Computed values

| crystal | space group | theory | remark | magnetic moment [μB per formula unit] |
|---|---|---|---|---|
| cubic Be4WO7 | F-43m | HSE06 hybrid DFT | - | 0.00 |
| AsF5 | P63/mmc | r2SCAN+D4 | - | 0.00 |
| tetragonal CeYAs | I4/mmm | r2SCAN meta-GGA | - | 0.00 |
| L10 MnPt | - | B3LYP | in its own antiferromagnetic order | 0.00 |
| Al3B2 | C2/m | r2SCAN meta-GGA | - | 0.00 |
| MnCu3 | Cmmm | DFT (PBE) | not the ground state | 3.64 |
| tetragonal Sr5Mn5O13 | P4/m | r2SCAN+U | - | 0.00 |
| tetragonal Ir5Sn7 | I4mm | r2SCAN meta-GGA | - | 0.00 |